First-principles data

| Crystal | Symmetry | Case | Method | Remark | Result |
|---|---|---|---|---|---|
| Rb4NaNb5O15 | Pm | (103) surface | DFT (r2SCAN) | perhaps lowered by a distortion | surface energy 1.21 J/m2 |
| TiVH$_4$ (titanium vanadium hydride) | P4/mmm | - | DFT (r2SCAN) | - | quadrupole coupling size (V) 0.730 MHz; highest NQR line (V) 0.156 MHz; field gradient Vzz (H) -0.02 ×10²¹ V/m² |
| defect chalcopyrite HgAl2Se4 | I-4 | Mg on Al's site, site 2c at 0 0.5 0.25 | r2SCAN with HSE06 band edges | - | zero phonon line (electron capture at charge 0) 1.75 eV; relaxation energy (electron capture at charge 0) 0.64 eV; mean phonon energy (electron capture at charge 0) 23 meV; lower bound on the Huang Rhys factor (electron capture at charge 0) 27.6; classical barrier to nonradiative capture (electron capture at charge 0) 0.49 eV; emission peak if radiative (electron capture at charge 0) 1.11 eV |
| Li$_4$Cr$_2$Sn$_3$V$_3$O$_{16}$ | P1 | - | r2SCAN+U | - | magnetisation 0.039 T |
| Zr$_2$AgC (zirconium silver carbide) | Cmcm | - | DFT (r2SCAN) | - | electrons per atom (filled shells, Zr 4d) 2.9; band centre from the Fermi level (filled shells, Zr 4d) -2.33 eV; electrons per atom (filled shells, Ag 4d) 9.7; band centre from the Fermi level (filled shells, Ag 4d) -5.01 eV; electrons per atom (filled shells, C 2p) 3.3; band centre from the Fermi level (filled shells, C 2p) -3.09 eV |
| CsBaAsSe$_4$ | P2$_1$/m | - | r2SCAN+rVV10 shifted to the HSE06 gap | - | refractive index at long wavelengths 2.29; electronic permittivity 5.23; refractive index at 589 nm 2.53; birefringence at long wavelengths 0.148; birefringence at 589 nm 0.382; onset of direct absorption at 1 per μm 1.98 eV |
| Hf$_4$GaC$_2$Te | P$\bar{6}$m2 | - | DFT (r2SCAN) | - | unscreened plasma energy of free electrons 3.41 eV; least unscreened plasma energy over polarisations 1.87 eV; lowest plasmon 19.34 eV; plasmonic quality −ε1/ε2 at 633 nm 0.06; sunlight absorbed by an opaque piece 47 %; daylight through a 10 nm film 33 % |
| Ba$_3$Y$_2$Cu$_2$PtO$_{10}$ (100) | C2/m | top layer YO$_2$, then O, from the bulk band edges | DFT (r2SCAN) | - | surface ionization energy 3.52 eV |